When CsCuZrSeS2 (Cmcm, orthorhombic) is calculated with hybrid DFT (HSE06), the calculated lowest direct bandgap is 1.20 eV and the calculated band gap with SOC is 1.19 eV.
When a hexagonal ZrB2 (10-11)/orthorhombic Si2N2O (010) stack is calculated with r2SCAN+rVV10, the shortest distance across the interface is 1.57 angstrom and the interfacial dipole is -0.50 eV.